{"formula": "Ge₃NiY", "sg": "Cmmm", "xc": "r2SCAN", "rms vibrational amplitude of Ge in the a direction at 298 K [angstrom]": 0.088, "rms vibrational amplitude of Ge in the b direction at 298 K [angstrom]": 0.068, "rms vibrational amplitude of germanium in the c direction at 298 K [angstrom]": 0.098}
{"formula": "hcp Y", "sg": "P6₃/mmc", "xc": "r2SCAN", "rms vibrational amplitude of yttrium in the c direction at 298 K [angstrom]": 0.100, "root-mean-square displacement of yttrium perpendicular to the c axis at 298 K [angstrom]": 0.096}
{"formula": "CaMg₆O₈V", "sg": "P4/mmm", "xc": "r2SCAN+U", "rms vibrational amplitude of calcium in the c direction at 298 K [angstrom]": 0.062, "root-mean-square displacement of calcium perpendicular to the c axis at 298 K [angstrom]": 0.054, "rms vibrational amplitude of magnesium in the c direction at 298 K [angstrom]": 0.065, "root-mean-square displacement of magnesium perpendicular to the c axis at 298 K [angstrom]": 0.071, "rms vibrational amplitude of vanadium in the c direction at 298 K [angstrom]": 0.058, "root-mean-square displacement of vanadium perpendicular to the c axis at 298 K [angstrom]": 0.055}
{"formula": "BaBi₂O₆", "sg": "Fddd", "xc": "r2SCAN", "rms vibrational amplitude of O in the a direction at 298 K [angstrom]": 0.116, "rms vibrational amplitude of O in the b direction at 298 K [angstrom]": 0.127, "rms vibrational amplitude of oxygen in the c direction at 298 K [angstrom]": 0.119}
{"formula": "Cl₂Fe₂O₅Sr₃", "sg": "I4/mmm", "xc": "r2SCAN+U", "rms vibrational amplitude of chlorine in the c direction at 298 K [angstrom]": 0.110, "root-mean-square displacement of chlorine perpendicular to the c axis at 298 K [angstrom]": 0.100}
{"formula": "HO₂Rh", "sg": "Pmn2₁", "xc": "r2SCAN", "rms vibrational amplitude of H in the a direction at 298 K [angstrom]": 0.124, "rms vibrational amplitude of H in the b direction at 298 K [angstrom]": 0.115, "rms vibrational amplitude of hydrogen in the c direction at 298 K [angstrom]": 0.119}
{"formula": "Ba₂HfO₂S₂", "sg": "I4/mmm", "xc": "r2SCAN", "rms vibrational amplitude of sulfur in the c direction at 298 K [angstrom]": 0.079, "root-mean-square displacement of sulfur perpendicular to the c axis at 298 K [angstrom]": 0.087}
{"formula": "orthorhombic perovskite O₃RhTb", "xc": "r2SCAN", "rms vibrational amplitude of Tb in the a direction at 298 K [angstrom]": 0.059, "rms vibrational amplitude of Tb in the b direction at 298 K [angstrom]": 0.072, "rms vibrational amplitude of terbium in the c direction at 298 K [angstrom]": 0.067, "rms vibrational amplitude of Rh in the a direction at 298 K [angstrom]": 0.051, "rms vibrational amplitude of Rh in the b direction at 298 K [angstrom]": 0.054, "rms vibrational amplitude of rhodium in the c direction at 298 K [angstrom]": 0.055}